Calculated properties

- orthorhombic BaLaCuSe3 (Pnma): r2SCAN+rVV10 vibrational entropy (50 K) 36.6 J/(mol K), vibrational entropy (100 K) 101.4 J/(mol K), vibrational entropy (200 K) 192.0 J/(mol K), vibrational entropy (298 K) 249.0 J/(mol K), vibrational entropy (600 K) 352.2 J/(mol K), vibrational entropy (1000 K) 427.8 J/(mol K)
- monoclinic ordered AgAlSe1.5S0.5 (C2): DFT-r2SCAN vibrational entropy (50 K) 26.8 J/(mol K), vibrational entropy (100 K) 60.0 J/(mol K), vibrational entropy (200 K) 110.0 J/(mol K), vibrational entropy (298 K) 145.2 J/(mol K), vibrational entropy (600 K) 211.2 J/(mol K), vibrational entropy (1000 K) 261.6 J/(mol K)